{"formula": "Pt5Fe4", "sg": "I4/mmm, tetragonal", "xc": "r2SCAN", "density [g/cm³]": 15.57, "energy above competing phases [meV/atom]": 83, "cohesive energy [eV/atom]": 5.48, "states at Fermi level [per eV per atom]": 0.77}
{"formula": "Ag5Sb", "sg": "P-62c, hexagonal", "case": "NSP calculation", "xc": "r2SCAN+rVV10", "density [g/cm³]": 9.98, "cohesive energy [eV/atom]": 3.05, "states at Fermi level [per eV per atom]": 0.34}
{"formula": "Sn0.8Si0.12Zn0.08O1.92 glass", "xc": "r2SCAN+rVV10", "remark": "a learned potential made the glass", "density [g/cm³]": 6.03}
{"formula": "GeSeS", "sg": "P-1, triclinic", "observed": "GeSeS (α): density 4 g/cm³", "xc": "r2SCAN+rVV10", "density [g/cm³]": 3.58, "cohesive energy [eV/atom]": 3.61}
{"formula": "ordered Cu2CdSiTe2.5S1.5", "sg": "P1, triclinic", "xc": "HSE06", "density [g/cm³]": 5.327, "mean distance to the nearest neighbour [Å]": 2.377, "lattice constant a [Å]": 6.809, "lattice constant b [Å]": 7.056, "lattice constant c [Å]": 8.237, "mean distance from S to its 4 nearest neighbours [Å]": 2.382}
{"formula": "V3Ca5LiO9", "sg": "C2/m, monoclinic", "xc": "HSE06", "density [g/cm³]": 3.93, "energy above competing phases [meV/atom]": 62}
{"formula": "corundum-type In2O3", "sg": "R-3c", "observed": "density 7.31 g/cm³ (rhombohedral, calculated from the unit cell)", "xc": "r2SCAN+U", "density [g/cm³]": 7.23}
{"formula": "Ga2InTe3", "sg": "C2/m, monoclinic", "xc": "r2SCAN", "density [g/cm³]": 5.18, "energy above competing phases [meV/atom]": 18, "cohesive energy [eV/atom]": 2.92}
{"formula": "ordered PbTe0.5Se0.5", "sg": "R-3m, rhombohedral", "xc": "r2SCAN+rVV10", "density [g/cm³]": 8.20, "energy above competing phases [meV/atom]": 8, "cohesive energy [eV/atom]": 3.42}
{"formula": "Mn2CoO6", "sg": "P-31m, trigonal", "xc": "r2SCAN+U+rVV10", "density [g/cm³]": 4.75, "energy above competing phases [meV/atom]": 124}
{"formula": "Ru3W", "sg": "Imm2, orthorhombic", "xc": "r2SCAN", "density [g/cm³]": 14.30, "mean distance to the nearest neighbour [Å]": 2.669, "lattice constant a [Å]": 2.747, "lattice constant b [Å]": 8.686, "lattice constant c [Å]": 4.741, "mean distance from the W site to its 12 nearest neighbours [Å]": 2.716}
{"formula": "TaB", "sg": "Pnma, orthorhombic", "case": "NSP calculation", "observed": "TaB (orthorhombic, Cmcm): density 14.2 g/cm³ (298 K)", "xc": "r2SCAN", "density [g/cm³]": 14.16, "cohesive energy [eV/atom]": 7.95, "states at Fermi level [per eV per atom]": 0.182}